crystal, space group, system, theory, remark, result, measured
Pm-3n W(100) on Fm-3m Co(100), -, -, r²SCAN+rVV10, -, work of separation 5.65 J/m²; shortest distance across 2.42 Å; contact potential 0.764 eV, -
TiEuLiO4, Pbcm, -, r2SCAN, "has imaginary modes; may be too low, without LO-TO splitting", highest phonon frequency 858 cm-1, -
zircon-type ScPO4, I41/amd, electrons, HSE06 + spin-orbit coupling, -, Seebeck coefficient at 600 K (doping 1e+18 per cm³) -851 μV/K; Seebeck coefficient at 600 K (doping 1e+19 per cm³) -653 μV/K; Seebeck coefficient at 600 K (doping 1e+20 per cm³) -454 μV/K; Seebeck coefficient at 600 K (doping 1e+21 per cm³) -255 μV/K, -
ordered Mg1.5Zn0.5Sn, Ibam, -, r2SCAN, -, resistivity times mean free path along worst axis 29.0 ×10⁻¹⁶ Ω m², -
Sc2SnN3, P-3m1, -, PET-OMAD-S (machine-learned potential), -, bulk modulus 180 GPa, -
ZnLuCsF6, Pnma, -, PBE0, -, volume 16.7 Å³ per atom, -
Mg3Zn2Ga, P4/mmm, -, r2SCAN, -, mean Bader charge (Mg) 1.54 e; mean Bader charge (Zn) -1.55 e; mean Bader charge (Ga) -1.53 e, -
BiEuSr2Na3P2, Amm2, -, r²SCAN+rVV10, -, electron density of states mass 0.19 m_e; effective density of conduction states at 300 K 2e+18 per cm³; distance to the next conduction band of its spin 0.43 eV; distance to the conduction bottom of the other spin 0.27 eV; hole mass 8.1 m_e; hole density of states mass 5.4 m_e, -
MgGa12Al6, R-3m, -, r2SCAN, -, reflectance (450 nm) 83 %; reflectance (550 nm) 85 %; reflectance (633 nm) 85 %; reflectance (650 nm) 85 %, -
ZnCa4O5, I4, -, HSE06, -, calculated band gap 4.88 eV, -
SnMg2GeP4, I-4, "V_{Mg}, 2a position with (x, y, z) = (0, 0, 0)", DD-RSH-CAM, -, transition level above valence band (-1/-2) 1.07 eV; transition level below conduction band (-1/-2) 1.34 eV, -
CuAg2AsS4, I-4, -, PBEsol, -, lowest optical phonon at the zone centre (negative if imaginary) 20.97 cm⁻¹; mean lattice thermal conductivity at 300 K 0.609 W/(m K); lattice thermal conductivity across the c axis at 300 K 0.642 W/(m K); lattice thermal conductivity along the c axis at 300 K 0.545 W/(m K); mean lattice thermal conductivity at 300 K with a single isotope of each element 0.610 W/(m K), -
LuIn2, P6/mmm, -, r2SCAN, -, density of states within about 0.2 eV of the Fermi level 0.371 states/eV per atom; mean Fermi velocity 6.657 10⁵ m/s, -
nickel aluminate (NiAl2O4), Cm, -, r²SCAN+U shifted to the HSE06 gap, -, refractive index at 589 nm (at 15° from c) 1.80; refractive index at 589 nm (along b) 1.81; refractive index at 589 nm (at 15° from a) 1.81, NiAl2O4 (Fd-3m): refractive index = 1.875 (at 589 nm)
Mo2Ta4C3, P3m1, at the lattice parameters of Ta4Cr2C3, r2SCAN, "doubtful: the average over energy may be far from the value at the Fermi level itself, and can even change the other way", density of states within about 0.2 eV of the Fermi level 0.303 states/eV per atom, -
Zr2NiAl, P-1, -, r2SCAN, -, calculated band gap 0.00 eV, -
Co9NbTi2, R-3m, -, r²SCAN + spin-orbit coupling, -, "orbital moments (spins along c, Nb) -0.010 μB; orbital moments (spins along a, Nb) -0.006 μB", -
NaTbP4O12, P21/c, -, r2SCAN, 4f levels left out, energy above hull 0.0 meV/atom; density 3.64 g/cm³, -
chalcopyrite cadmium silicon arsenide, -, "W_{Cd}, 1-in-8 replacement", HSE06, doubtful, calculated widest gap near the Fermi level 0.850 eV, "undoped CdSiAs2 (chalcopyrite, I-42d): band gap = 1.51 eV"
Sn7Pd2Ca3, Cmmm, -, r2SCAN, -, states at the Fermi level 0.40 per eV per atom, -
Ir9RuCr2, P4/mmm, -, r2SCAN, -, mean Bader basin volume (Cr) 8.8 Å³; mean Bader basin volume (Ru) 12.3 Å³; mean Bader basin volume (Ir) 15.2 Å³, -
LaRuNAs, P4/nmm, "(100) surface, 6.1 Å film", MVS, -, density of states within about 0.2 eV of the Fermi level 0.489 states/eV per atom, -
topaz (Al2SiO4F2), -, n-type carriers, HSE06 + spin-orbit coupling, -, Seebeck coefficient at 900 K (doping 1e+18 per cm³) -533 μV/K; Seebeck coefficient at 900 K (doping 1e+19 per cm³) -337 μV/K; Seebeck coefficient at 900 K (doping 1e+20 per cm³) -155 μV/K, -
Ti13Sr2O22, C2, -, r²SCAN+U shifted to the HSE06 gap, -, refractive index at 589 nm (at 26° from c) 2.80; refractive index at 589 nm (along b) 3.35; refractive index at 589 nm (at 26° from a) 3.37, -
Fe2F7, Imma, -, a test of r²SCAN+U's magnetic order (no splitting calculated), -, mean altermagnetic splitting in HSE06 0.000 eV, -
Pm-3m YPd3(111) on P63/mmc WSe2(0001), -, -, r²SCAN+rVV10 with HSE06 band edges, this method failed a lab check: a barrier's change between two metals on one substrate, electron barrier 0.476 eV; hole barrier 0.940 eV, -
zinc-blende GeSi, F-43m, La on Ge's site, r²SCAN with HSE06 band edges, -, transition level above valence band (0/-1) 0.58 eV; transition level below conduction band (0/-1) 0.51 eV, -
Mo2WTiSe4Te4, Cm, -, vdW-DF2, -, formation energy -0.36 eV per atom, -
Ga6CoCa, P4/mmm, -, r2SCAN, -, states at the Fermi level 0.35 per eV per atom, -
Na2LiInI4, Cmcm, -, r²SCAN+rVV10, -, energy above hull 37 meV/atom; cohesive energy 2.71 eV/atom; density 4.10 g/cm³; formation energy with spin-orbit coupling -1.155 eV/atom, -
In2PtBaGe, I4mm, -, r2SCAN, -, mean interband ε2 from 800 to 2500 nm 19, -
IrSbS4, C2/m, -, r²SCAN+rVV10 and r²SCAN, -, strongest infrared line 253 cm-1; strongest infrared line's intensity 376 km/mol; total infrared intensity 1001 km/mol; highest polar longitudinal frequency 365 cm-1, -